When Ba3Sr4O7 (Immm, no. 71) is calculated with HSE06 hybrid DFT, the calculated smallest direct gap is 3.86 eV, the density is 5.49 g/cm^3 and the decomposition energy (negative if stable) is 34 meV per atom.

When a random alloy of Cu3AsS1.5Se2.5 (I-42m, no. 121) is calculated with HSE06 hybrid DFT, the calculated smallest direct gap is 0.24 eV.

When PbPtCrO6 (P-31c) is calculated with r2SCAN meta-GGA, the calculated smallest direct gap is 0.22 eV and the calculated E_g (with SOC) is 0.22 eV.

When CaLaAgTe3 (P21/m, no. 11) is calculated with HSE06 hybrid DFT, the calculated smallest direct gap is 1.24 eV, the calculated E_g (with SOC) is 1.04 eV and the calculated SOC-corrected minimum direct gap is 1.14 eV.

When SrCdTc2O8 (I-4) is calculated with HSE06 hybrid DFT, the calculated smallest direct gap is 1.64 eV.

We ran HSE06 hybrid DFT on CuZnAuSiTe4 (I-4, no. 82) and found that its calculated smallest direct gap is 1.12 eV, its density is 6.37 g/cm^3 and its decomposition energy (negative if stable) is 24 meV per atom.

When Ta3O6N (Cm) is calculated with GW (G₀W₀@r2SCAN), the calculated smallest direct gap is 3.98 eV, the QP renormalization factor Z_VBM is 0.77, the Z_CBM is 0.80, the calculated E_g (with SOC) is 3.57 eV and the calculated SOC-corrected minimum direct gap is 3.96 eV.

When ZnNiMoO(PO4)2 (Pnma) is calculated with HSE06 hybrid DFT, the calculated smallest direct gap is 2.01 eV.

When KGaCr2O8 (C2/m, no. 12) is calculated with HSE06 hybrid DFT, the calculated smallest direct gap is 3.88 eV and the calculated E_g (with SOC) is 3.74 eV.

We ran HSE06 hybrid DFT on Mn2SnV3(PO4)6 (P1, no. 1) and found that its calculated smallest direct gap is 1.68 eV and its calculated E_g (with SOC) is 1.68 eV.

We ran AM05 on BGSe (Pc, no. 7) and found that its calculated smallest direct gap is 1.61 eV. In the lab, it shows a band gap of 2.64 eV.

We ran HSE06 hybrid DFT on CsGaPu2Cl8 (P2/m, no. 10) and found that its calculated smallest direct gap is 3.17 eV.

We ran HSE06 hybrid DFT on LaSnF7 (P21/c, no. 14) and found that its calculated smallest direct gap is 7.83 eV, its calculated E_g (with SOC) is 7.83 eV and its calculated SOC-corrected minimum direct gap is 7.83 eV.

When Rb2AuBi (Cmcm) is calculated with HSE06 hybrid DFT, the calculated smallest direct gap is 1.49 eV and the calculated E_g (with SOC) is 1.41 eV.

We ran HSE06 hybrid DFT on CaVF4 (I41md) and found that its calculated smallest direct gap is 3.43 eV.

We ran HSE06 hybrid DFT on Bi4V2O11 (P1, no. 1) and found that its calculated smallest direct gap is 4.14 eV, its calculated E_g (with SOC) is 3.61 eV and its calculated SOC-corrected minimum direct gap is 3.73 eV.